DFT results

At the DFT (r2SCAN) level, V<sub>2</sub>EuPoO<sub>8</sub> (#119) shows an atomization energy per atom of 5.46 eV/atom, a density ρ of 5.88 g/cm³ and a formation energy per atom including spin-orbit coupling of -2.376 eV/atom.
According to DFT (r2SCAN), RbCs<sub>13</sub> (#148) has an atomization energy per atom of 0.69 eV/atom and a density ρ of 1.76 g/cm³.
At the r2SCAN+rVV10 level, NpAc<sub>3</sub>K<sub>4</sub>Te<sub>8</sub> (#166) shows an atomization energy per atom of 4.18 eV/atom, a density ρ of 5.47 g/cm³ and a formation energy per atom including spin-orbit coupling of -1.631 eV/atom.
At the DFT (r2SCAN) level, ScCeSe<sub>3</sub> (#63) shows an atomization energy per atom of 5.23 eV/atom and a density ρ of 5.62 g/cm³.